tetragonal IrRhZnAl in P4_2/mmc / PBEsol+DMFT / coefficient of the T-linear term in the electronic heat capacity 2.488 mJ/(mol K²)
trigonal Pt7Ni2 in P-31m / PBEsol+DMFT / coefficient of the T-linear term in the electronic heat capacity 60.372 mJ/(mol K²)
tetragonal Fe3B2 in P4/mbm, at 3 GPa / PBEsol+DMFT / coefficient of the T-linear term in the electronic heat capacity 79.05 mJ/(mol K²)
tetragonal YFeIrSi2 in I-4m2 / PBEsol+DMFT / coefficient of the T-linear term in the electronic heat capacity 6.085 mJ/(mol K²)
trigonal Mn6O in P-31m, -2.25% uniaxial strain along [11-20], other dimensions held / PBEsol+DMFT / coefficient of the T-linear term in the electronic heat capacity 33.453 mJ/(mol K²)
monoclinic RbRuS2 in C2/c, at 6 GPa / PBEsol+DMFT / coefficient of the T-linear term in the electronic heat capacity 5.392 mJ/(mol K²)
Ta2Co in I4/mcm / PBEsol+DMFT / coefficient of the T-linear term in the electronic heat capacity 6.021 mJ/(mol K²)
rhombohedral Hf2NiSn3 in R-3m / PBEsol+DMFT / coefficient of the T-linear term in the electronic heat capacity 7.164 mJ/(mol K²)